- Ni$_{6}$As (nickel arsenide) [#123]: DFT-r2SCAN energy above hull 80 meV/atom, cohesive energy 4.43 eV/atom, states at Fermi level 1.24 per eV per atom, unenhanced Sommerfeld coefficient 20.44 mJ/(mol K²), density 8.67 g/cm³